Calculated properties

| Formula | Space group | System | Theory | Remark | Total magnetization of the cell [μB] | Largest on-site spin moment [μB] |
|---|---|---|---|---|---|---|
| ordered Si0.5Ge0.3125Sn0.1875 | P3m1 | substitutional manganese impurity at the silicon site (Mn_Si) (site 5 of 8), on 1 of 24 sublattice sites | r²SCAN | doubtful: the moment doesn't fit the electron count, so bands are partly filled on this k-mesh | 3.5 | 3.740 |
| Sc2Bi3SbTe9 | Cm | substitutional zirconium impurity at the bismuth site (Zr_Bi) (site 1 of 3), 16.7% Zr doping | SCAN | - | 1 | 0.561 |